First-principles data

| compound | symmetry | functional | remark | total spin moment [μB/formula unit] |
|---|---|---|---|---|
| rhombohedral MnCdSe₂ | R3̄m, No. 166 | DFT-PBEsol | another spin order may be lower | 2.54 |
| cubic ZrNb₃ | Fm3̄m, No. 225 | DFT-r2SCAN | - | 0.00 |
| Rh2O3 | Pbca | DFT-r2SCAN | - | 0.00 |
| V3Ni4As4 | Pm | DFT-r2SCAN | - | 1.57 |
| orthorhombic Tb₂SeS₂ | Pnma, No. 62 | DFT-r2SCAN | 4f moments left out | 0.00 |
| rhombohedral Rb₃NpSb₃Se₈ | R3̄m, No. 166 | r2SCAN+rVV10 | - | 0.00 |
| PdCu2Se | Cmcm | DFT-r2SCAN | - | 0.00 |
| tetragonal ScAl₂Ge | I4/mmm, No. 139 | DFT-r2SCAN | - | 0.00 |